Computed values

rhombohedral Cs4LaCe3S8 in R-3m, rhombohedral by r²SCAN+rVV10 → unit cell volume (hexagonal axes) 1522 Å³, number of formula units Z 3
orthorhombic In5P2As3 in Imm2, orthorhombic by DFT (r2SCAN) → volume of the conventional unit cell (20 atoms) 547.9 Å³, volume per atom 27.40 Å³
monoclinic Ti2CN in C2/m, monoclinic by PET-OMat-S (machine-learned potential) → unit cell volume 158.4 Å³, number of atoms in the cell 16
RuAu2O2F4 in C2/m by SevenNet-0 (machine-learned potential) → cell volume (Z = 2) 331.2 Å³
AlCoPtNi in Pmmm by DFT (PBEsol) → unit-cell volume (4 atoms) 49.11 Å³
orthorhombic Ga2AlSe2S2 in Pnnm, orthorhombic by r²SCAN+rVV10 → unit cell volume (28 atoms) 654.6 Å³, volume per atom 23.38 Å³
orthorhombic VGeO4 in Pmmn, orthorhombic by DFT (PBEsol) → unit cell volume (24 atoms) 230.1 Å³
Zn4SeTe3 in R3m by PET-OMat-S (machine-learned potential) → cell volume V (hexagonal axes) 673.7 Å³, number of formula units Z 3